We ran r²SCAN on Pd6PtAu (C2/m) and found that its elastic stiffness constant C11 is 261 GPa, its elastic stiffness constant C12 is 166 GPa, its elastic stiffness constant C13 is 140 GPa, its elastic stiffness constant C22 is 236 GPa, its elastic stiffness constant C23 is 169 GPa and its elastic stiffness constant C33 is 256 GPa.

When Ba2Ti3Ru4O18 (P21/c) is calculated with r2SCAN shifted to the HSE06 gap, the calculated absorption onset energy minus bandgap is 0.08 eV, the direct absorption onset at α = 10 μm⁻¹ is 2.44 eV, the direct contribution to the absorption coefficient at 589 nm is 2.4 per μm and the ideal solar cell efficiency for a 0.5 μm thick absorber with direct absorption only is 23.9 %.

When K3Bi2PuS6 (C2/m) is calculated with r2SCAN+rVV10, the shortest Pu–S distance is 2.81 angstrom, the shortest Bi–S distance is 2.84 angstrom and the shortest K–S distance is 3.17 angstrom.

In the lab, InPO4 (orthorhombic, Cmcm) shows a refractive index of 1.623 (greatest principal value) and a refractive index of 1.618 (middle principal value). When indium phosphate (InPO4) (Pnma) is calculated with r2SCAN shifted to the HSE06 gap, the n_a(589 nm) is 1.70, the refractive index along the b axis at 589 nm is 1.73 and the c-axis refractive index at 589 nm is 1.71.

We ran r2SCAN+U on CoGaRhO4 (P4122) and found that its θ_CW is -31 K.

We ran PBEsol on Hf2Ti2O (P4/mmm) and found that its frequency of the lowest Γ-point optical mode (negative values denote imaginary frequencies) is 126.3 1/cm.

When Ga3P2As (I-4m2) is calculated with PET-OMat-S (machine-learned potential), the frequency of the lowest Γ-point optical mode (negative values denote imaginary frequencies) is 80.26 1/cm.

We ran r²SCAN on HgMoO4 (C2/c) and found that its ΔH_f is -1.58 eV atom⁻¹.

We ran optB88-vdW on copper(I) dicyanamide (CuC2N3) (Cmcm) (under biaxial strain of +2% in the (001) plane) and found that its average volume per atom is 13.2 Å³ per atom.

When SrCrN2 (Cmce) is calculated with r²SCAN, the magnetization M is 0.00 μ_B/atom.

When GaAlO3 (Pna21) is calculated with r²SCAN, the linear pressure coefficient of E_g is 46.8 meV/GPa, the calculated hydrostatic deformation potential of the gap (dE_g/dlnV) is -9.81 eV, the calculated hydrostatic deformation potential of the lowest direct gap (dE/d ln V) is -9.81 eV and the K is 210 GPa.

When Ca3Al2P4 (Pnnm) is calculated with r2SCAN + spin-orbit coupling, the r2SCAN+SOC band gap is 1.27 eV.

When TlAgGeTe3 (P4/mcc) is calculated with r²SCAN, the magnetization M is 0.00 μ_B/atom.

We ran r²SCAN on Sc3Mg2 (P4/mmm) and found that its DOS at the Fermi level is 0.90 per eV per atom.

When the (01-15) surface plane of Sc2AgZn16 (R3m) is calculated with r²SCAN, the E_surf is 1.19 J m⁻².

We ran r2SCAN+rVV10 on neodymium diselenide (NdSe2) (P21/c) (T = 300 K) and found that its median phonon MFP for thermal transport is 19 nm, its median v_g (heat carriers) is 2.1 km s⁻¹ and its median relaxation time τ of the heat carriers is 8.1 ps.

We ran r2SCAN+U+rVV10 on Cs3WCl7 (P4/mbm) and found that its ΔH_f is -1.80 eV atom⁻¹.

We ran HSE06 on a germanium vacancy defect in Ge7Si9 (Pm) (on the 1a site, fractional coordinates 0.63, 0, 0.63) (remark: further charges may be stable) and found that its acceptor ionization energy (0/-) is 0.51 eV, its (0/-) thermodynamic transition level below the conduction band edge is 0.48 eV and its (-/2-) thermodynamic transition level above the valence band edge is 0.80 eV.

We ran r²SCAN on the (001) surface plane of Ti3GeC (Cmcm) (top layer Ti, then C and, on the other side, top layer TiGe, then Ti) and found that its mean surface excess energy per unit area is 2.35 J m⁻² and its average tensile surface stress (τ_11 + τ_22)/2 is 2.7 N/m.

When v_{Ti}-mediated Ta_{Ti} diffusion in rutile titanium dioxide (P42/mnm) (triply negative) is calculated with r²SCAN, the E_mig along [0 0 1] is 2.09 eV, the maximum E_saddle among steps that move the dopant is 2.09 eV and the upper-bound estimate of the three-dimensional migration energy barrier is 2.87 eV.

Experiment gives GeO2 (P3121) a formation enthalpy of -551 kJ/mol (hexagonal, 298 K). When α-quartz germanium dioxide (P3121) is calculated with r2SCAN+U+rVV10, the ΔH_f is -1.84 eV atom⁻¹.

Measurements on Sc2O2S (P63/mmc) find a formation enthalpy of -1828 kJ/mol (hexagonal, 298 K). When scandium oxysulfide (Sc2O2S) (P63/mmc) is calculated with r²SCAN, the ΔH_f is -3.34 eV atom⁻¹.

When Gd3CuGeS7 (P63) is calculated with r2SCAN and HSE06 (remark: signs depend on the cell's orientation), the piezoelectric strain tensor component d14 is 1.7 pC/N, the piezoelectric strain tensor component d15 is 6.1 pC/N, the piezoelectric strain tensor component d31 is 16.7 pC/N and the piezoelectric strain tensor component d33 is -44.9 pC/N.

When Co2MoSi (P4/mmm) is calculated with r²SCAN, the plasma frequency ω_p is 5.58 eV, the √⟨v_F²⟩ is 5.07 ×10⁵ m/s, the ρ·λ is 8.81 ×10⁻¹⁶ Ω m², the lowest Drude plasma frequency is 4.27 eV, the ħω_p (max) is 6.14 eV and the ρλ product along the best axis is 7.09 ×10⁻¹⁶ Ω m².

When Sr2OTe (P4/nmm) is calculated with r2SCAN+rVV10, the average vibrational frequency of the strontium atoms is 125 1/cm, the average vibrational frequency of the oxygen atoms is 331 1/cm and the average vibrational frequency of the tellurium atoms is 86 1/cm.

We ran r²SCAN on InAl3Bi4 (I-42m) and found that its bulk elastic modulus is 42 GPa.

When AlBiS (Cmc21) is calculated with vdW-DF2, the mean density of states in a window of roughly ±0.2 eV centred on E_F is 0.140 states/eV per atom.

We ran r²SCAN on PrPtSn (P-62m) and found that its DOS at the Fermi level is 0.29 per eV per atom.

When K4P2O6·4H2O (Cc) is calculated with r2SCAN + spin-orbit coupling, the VB spin splitting is 0.00 meV and the conduction-band spin splitting Δ_c is 0.00 meV.

We ran r2SCAN shifted to the HSE06 gap on AuSb(PO4)2 (C2/m) and found that its direct absorption onset at α = 1 μm⁻¹ is 3.30 eV, its calculated absorption onset energy minus bandgap is 0.42 eV, its direct absorption onset at α = 10 μm⁻¹ is 5.90 eV, its direct contribution to the absorption coefficient at 589 nm is 0.00 per μm and its ideal solar cell efficiency for a 0.5 μm thick absorber with direct absorption only is 2.2 %.

When InHf4N4 (I4/m) is calculated with r²SCAN, the frequency of the lowest Γ-point optical mode (negative values denote imaginary frequencies) is 34.52 1/cm.

We ran r²SCAN on Cs2Cu3F8 (C2/m) and found that its ΔE_hull is 60 meV per atom, its energy of cohesion is 3.72 eV atom⁻¹ and its density ρ is 4.39 g/cm³.